crystal	symmetry	case	method	remark	result
monoclinic CuZrF6·4H2O	P21/c	-	r2SCAN+rVV10 shifted to the HSE06 gap	-	photon energy at which the direct absorption coefficient reaches 1 μm⁻¹ 7.40 eV; theoretical E_onset − E_g 2.42 eV; photon energy at which the direct absorption coefficient reaches 10 μm⁻¹ 7.49 eV; direct absorption coefficient at 589 nm 0.00 per μm; ideal PCE at 0.5 μm absorber thickness (direct transitions only) 0.0 %
Ag2MgSnS4	I-4	Sr on Ag's site, site 2c at 0 0.5 0.25, in the growth that favours it most	r2SCAN with HSE06 band edges	-	formation energy in the +1 charge state with the Fermi level at the valence band maximum -0.05 eV; formation energy in the 0 charge state with the Fermi level at the valence band maximum 1.83 eV
scheelite-type SrMoO4	-	-	DFT-r2SCAN	-	r2SCAN band gap at room temperature 3.33 eV
monoclinic SmB3O6	C2/c	-	DFT-r2SCAN	-	C11 205 GPa; C12 74.7 GPa; C13 115 GPa; C22 247 GPa; C23 127 GPa; C33 235 GPa
monoclinic Cd3SSeTe	Pm	neutral native Te interstitial, 24 atoms/cell	DFT-HSE06	-	theoretical largest E_g near the Fermi energy 1.237 eV; theoretical energy of the lowest unoccupied state relative to the highest occupied state 1.237 eV
tetragonal Ca3BN3	P4/mmm	-	QSGW with the vertex	-	bandgap E_g (QSGW + vertex) 2.12 eV; smallest direct gap in vertex-corrected quasiparticle self-consistent GW 2.13 eV
monoclinic V2P3O10	P21/m	-	r2SCAN+U shifted to the HSE06 gap	-	long-wavelength index of refraction 1.96; high-frequency dielectric constant 3.85; long-wavelength birefringence 0.681; birefringence Δn at 589 nm 0.358; photon energy at which the direct absorption coefficient reaches 1 μm⁻¹ 1.65 eV; theoretical E_onset − E_g 0.02 eV
orthorhombic YPtAl2	Cmcm	-	DFT-r2SCAN	-	real relative permittivity (n² − k²) at 633 nm -1.4; Im(ε) at 633 nm 25
orthorhombic SrIrIn3	Imma	-	DFT-r2SCAN	-	volume per atom 27.3 Å^3/atom
cubic Al(111)/orthorhombic MgNb2O6(100) interface, lattice match 2	-	-	r2SCAN+rVV10 with HSE06 band edges	this method failed a lab check: a barrier's change between two metals on one substrate	n-SBH 0.883 eV; p-SBH 4.30 eV
trigonal Si5C	P3m1	biaxially strained by -1.6% in the (0001) plane	DFT-HSE06	-	wavenumber of the lowest-lying optical phonon at the Brillouin zone centre (negative if imaginary) 106.8 cm⁻¹
Tl4Y3UTe8	R-3m	-	r2SCAN+rVV10	-	electron DOS effective mass 2.2 m_e; effective conduction band density of states (300 K) 8.1e+19 per cm³; ΔE to next CB (same spin) 0.00 eV; hole effective mass 16 m_e; m*_DOS,h 11 m_e; effective density of states in the valence band at room temperature 8.8e+20 per cm³
Ga2BNP2	Cm	-	SevenNet-l3i5 (machine-learned potential)	-	wavenumber of the lowest-lying optical phonon at the Brillouin zone centre (negative if imaginary) 98.12 cm⁻¹
CuPdF4	P21/c	-	r2SCAN+U	-	shortest Cu–F distance 1.88 Å; shortest Pd–F distance 1.97 Å
triclinic C14H14CuN4O8	P-1	-	r2SCAN+rVV10	-	C11 54.1 GPa; C12 9.8 GPa; C13 26.3 GPa; C22 40.7 GPa; C23 14.0 GPa; C33 43.0 GPa
baddeleyite-type HfO2	-	Ca dopant on a Hf site paired with a Ti dopant on a Hf site	DFT-HSE06	the host may rearrange around Ca_Hf–Ti_Hf(0); the host may rearrange around Ca_Hf(0)	complex binding energy for neutral defects (> 0 is attractive) 0.45 eV